DFT results

potassium hexafluorobismuthate (KBiF6) (space group Fm3̄m, cubic), temperature: 300; self-consistent phonons (a learned potential corrected by PBEsol, on DFT's structure as the potential relaxed it when warm); lowest static phonon frequency in the superlattice at 300 K (SCPH, PBEsol-corrected potential): 3 cm⁻¹; static frequency ω of the lowest-lying unit-cell-doubling phonon at T = 300 K by SCPH on a PBEsol-corrected potential: 6 cm⁻¹; static frequency of the lowest zone-center optical phonon at 300 K (SCPH, PBEsol-corrected potential): 3 cm⁻¹; σ^A(300 K) from SCPH with the geometry optimized by a PBEsol-corrected ML potential: 0.37; SCPH phonon free energy at 300 K using a machine-learned potential corrected to PBEsol: -20.5 meV per atom; vibrational entropy at 300 K (SCPH, PBEsol-corrected ML potential): 275.2 J/(mol K)